First-principles data

Fe2Co3, (0001) film, about 10 Å thick ({111} on the underlying cubic axes), with Ru for the outermost Fe by PBEsol+DMFT => Sommerfeld coefficient 37.585 mJ/(mol K²)
TaW2Se4S2 (R3m, No. 160) by r2SCAN+rVV10 => energy above the hull (EAH) 8 meV per atom, atomisation energy per atom 5.49 eV atom⁻¹, Fermi-level density of states 0.26 per eV per atom, unenhanced Sommerfeld coefficient γ 5.49 mJ/(mol K²), volumetric mass density 8.47 g/cm^3, formation enthalpy with spin-orbit coupling -0.799 eV atom⁻¹
In3GaPAs3 (R3m) by PBEsol => lowest zone-center optical phonon frequency (negative if imaginary) 37.28 cm^-1, average linear thermal expansion coefficient at 300 K 5.390 ppm/K, Gruneisen gamma at 300 K 0.649, constant-pressure heat capacity at 300 K 188.24 J/(mol K), entropy S at T = 298.15 K 289.76 J/(mol K)
SrIrTeO6 (P-31c, No. 163) by r2SCAN => C_V at 50 K 30.6 J/(mol K), C_V at 100 K 72.0 J/(mol K), C_V at 200 K 132.3 J/(mol K), C_V at 298 K 168.3 J/(mol K), C_V at 600 K 207.0 J/(mol K), C_V at 1000 K 217.8 J/(mol K)
Ca3AgGa3Ge2 (P-62m, No. 189) by r2SCAN => energy above the hull (EAH) 29 meV per atom, atomisation energy per atom 3.38 eV atom⁻¹, Fermi-level density of states 0.19 per eV per atom, unenhanced Sommerfeld coefficient γ 3.96 mJ/(mol K²), volumetric mass density 5.12 g/cm^3
La3B4 (Immm, No. 71) by r2SCAN => energy above the hull (EAH) 58 meV per atom, atomisation energy per atom 5.61 eV atom⁻¹, Fermi-level density of states 0.53 per eV per atom, unenhanced Sommerfeld coefficient γ 8.82 mJ/(mol K²), volumetric mass density 5.54 g/cm^3
Mn2AlB2 MAB phase by PBEsol+DMFT => Sommerfeld coefficient 20.065 mJ/(mol K²)
MgTaNi2 (Fm-3m, No. 225) by PBEsol => lowest zone-center optical phonon frequency (negative if imaginary) 121.7 cm^-1, average linear thermal expansion coefficient at 300 K 10.20 ppm/K, Gruneisen gamma at 300 K 1.804, constant-pressure heat capacity at 300 K 96.56 J/(mol K), entropy S at T = 298.15 K 132.48 J/(mol K)
LaTiPt2Ge2 (P-3m1), on the lattice of LaScPt2Ge2 by PBEsol+DMFT => Sommerfeld coefficient 9.570 mJ/(mol K²)
Se-Ge-As-Te glass (25 at.% Ge, 14 at.% As and 6 at.% Te, balance Se) by r2SCAN+rVV10 (remark: a learned potential made the glass) => lattice vibrational entropy at 300 K 4.88 k_B per atom, zero point energy E_ZP 27.3 meV per atom
AlInNb2O8 (Cm) by r2SCAN => average linear thermal expansion coefficient at 300 K 2.780 ppm/K, Gruneisen gamma at 300 K 0.629, constant-pressure heat capacity at 300 K 221.6 J/(mol K), entropy S at T = 298.15 K 216.5 J/(mol K)
Ag2HgGeTe2S2 (Fmm2, No. 42) by r2SCAN+rVV10 => energy above the hull (EAH) 71 meV per atom, atomisation energy per atom 2.94 eV atom⁻¹, Fermi-level density of states 0.01 per eV per atom, unenhanced Sommerfeld coefficient γ 0.16 mJ/(mol K²), volumetric mass density 6.20 g/cm^3, formation enthalpy with spin-orbit coupling -0.149 eV atom⁻¹
K2B6H6 (Fm-3m, No. 225) by r2SCAN => C_V at 50 K 46 J/(mol K), C_V at 100 K 81 J/(mol K), C_V at 200 K 120 J/(mol K), C_V at 298 K 164 J/(mol K), C_V at 600 K 249 J/(mol K), C_V at 1000 K 295 J/(mol K)
antifluorite K2O by r2SCAN => C_V at 50 K 21.6 J/(mol K), C_V at 100 K 47.7 J/(mol K), C_V at 200 K 65.7 J/(mol K), C_V at 298 K 70.5 J/(mol K), C_V at 600 K 73.8 J/(mol K), C_V at 1000 K 74.4 J/(mol K); vs experimental value: heat capacity 77.4 J/(mol K) (298.15 K)
WRuB (Pnma, No. 62) by r2SCAN => energy above the hull (EAH) 51 meV per atom, atomisation energy per atom 7.04 eV atom⁻¹, Fermi-level density of states 0.43 per eV per atom, unenhanced Sommerfeld coefficient γ 3.03 mJ/(mol K²), volumetric mass density 14.02 g/cm^3, formation enthalpy with spin-orbit coupling -0.215 eV atom⁻¹
PdZn2Al (P4/mmm, No. 123) by r2SCAN => energy above the hull (EAH) 78 meV per atom, atomisation energy per atom 3.06 eV atom⁻¹, Fermi-level density of states 0.21 per eV per atom, unenhanced Sommerfeld coefficient γ 2.00 mJ/(mol K²), volumetric mass density 7.79 g/cm^3
VCo3(311) (Pm-3m, No. 221), thickness t = 4.2 Å by PBEsol+DMFT => Sommerfeld coefficient 26.656 mJ/(mol K²)
Sc3NbRh4 (P4/mmm) by r2SCAN => energy above the hull (EAH) 60 meV per atom, atomisation energy per atom 5.89 eV atom⁻¹, Fermi-level density of states 0.62 per eV per atom, unenhanced Sommerfeld coefficient γ 11.68 mJ/(mol K²), volumetric mass density 8.12 g/cm^3
CaSc2Pt2 (I4/mmm) by r2SCAN => energy above the hull (EAH) 14 meV per atom, atomisation energy per atom 5.38 eV atom⁻¹, Fermi-level density of states 0.68 per eV per atom, unenhanced Sommerfeld coefficient γ 8.05 mJ/(mol K²), volumetric mass density 7.71 g/cm^3, formation enthalpy with spin-orbit coupling -1.068 eV atom⁻¹
phenakite-type Be2GeO4 by r2SCAN, quasi-harmonic to first order, at constant pressure, with the electrons' part, if any => C_P (r²SCAN, T = 300 K) 104.3 J/(mol K)
Sc6C2NSe3 (C2/m) by r2SCAN => energy above the hull (EAH) 22 meV per atom, atomisation energy per atom 5.89 eV atom⁻¹, Fermi-level density of states 0.22 per eV per atom, unenhanced Sommerfeld coefficient γ 6.4 mJ/(mol K²), volumetric mass density 4.72 g/cm^3
PdIn2 (Fm-3m, No. 225) by r2SCAN => energy above the hull (EAH) 9 meV per atom, atomisation energy per atom 3.45 eV atom⁻¹, Fermi-level density of states 0.37 per eV per atom, unenhanced Sommerfeld coefficient γ 2.58 mJ/(mol K²), volumetric mass density 8.54 g/cm^3
CoPtO4 (Fdd2, No. 43) by r2SCAN+U => energy above the hull (EAH) 34 meV per atom, Fermi-level density of states 0.23 per eV per atom, unenhanced Sommerfeld coefficient γ 3.18 mJ/(mol K²), volumetric mass density 8.96 g/cm^3, formation enthalpy with spin-orbit coupling -0.855 eV atom⁻¹
Co5Pt (Cmmm) by PBEsol+DMFT => Sommerfeld coefficient 85.26 mJ/(mol K²)
Na4AuPu3S8 (C2/m) by r2SCAN => energy above the hull (EAH) 65 meV per atom, atomisation energy per atom 4.13 eV atom⁻¹, Fermi-level density of states 0.35 per eV per atom, unenhanced Sommerfeld coefficient γ 13.3 mJ/(mol K²), volumetric mass density 5.73 g/cm^3, formation enthalpy with spin-orbit coupling -1.555 eV atom⁻¹
BaMnSbF (P4/nmm) by r2SCAN+rVV10 => C_V at 50 K 35.6 J/(mol K), C_V at 100 K 68.8 J/(mol K), C_V at 200 K 89.6 J/(mol K), C_V at 298 K 95.2 J/(mol K), C_V at 600 K 98.4 J/(mol K), C_V at 1000 K 99.2 J/(mol K)
PtGe2 (Cmce, No. 64) by r2SCAN => energy above the hull (EAH) 104 meV per atom, atomisation energy per atom 4.72 eV atom⁻¹, Fermi-level density of states 0.30 per eV per atom, unenhanced Sommerfeld coefficient γ 2.13 mJ/(mol K²), volumetric mass density 10.79 g/cm^3, formation enthalpy with spin-orbit coupling -0.221 eV atom⁻¹
Pd4Pt5Sn4 (I4/m, No. 87) by r2SCAN => energy above the hull (EAH) 88 meV per atom, atomisation energy per atom 4.86 eV atom⁻¹, Fermi-level density of states 0.40 per eV per atom, unenhanced Sommerfeld coefficient γ 12.3 mJ/(mol K²), volumetric mass density 14.26 g/cm^3, formation enthalpy with spin-orbit coupling -0.382 eV atom⁻¹
Ru2ZrSi (Cmcm) by r2SCAN => energy above the hull (EAH) 63 meV per atom, atomisation energy per atom 6.47 eV atom⁻¹, Fermi-level density of states 0.55 per eV per atom, unenhanced Sommerfeld coefficient γ 5.20 mJ/(mol K²), volumetric mass density 8.83 g/cm^3
TaMn2Pt3 (P4/mmm, No. 123) by r2SCAN => energy above the hull (EAH) 6 meV per atom, atomisation energy per atom 5.97 eV atom⁻¹, Fermi-level density of states 0.23 per eV per atom, unenhanced Sommerfeld coefficient γ 3.30 mJ/(mol K²), volumetric mass density 15.94 g/cm^3, formation enthalpy with spin-orbit coupling -0.715 eV atom⁻¹
Ba4Ag2O7 (P21/c) by r2SCAN+U, quasi-harmonic to first order, at constant pressure, with the electrons' part, if any => isobaric heat capacity Cp at 300 K from r2SCAN with a Hubbard U correction 290 J/(mol K)
PdSe (R-3m, No. 166) by PET-MAD, harmonic, on a structure that the potential relaxed and DFT didn't => ω_upper/ω_lower of the lowest phonon gap (MLIP, 1 if none) 1.38, zero-point energy from a machine-learned potential 25.6 meV per atom, vibrational entropy at 298 K by a learned potential 78.4 J/(mol K)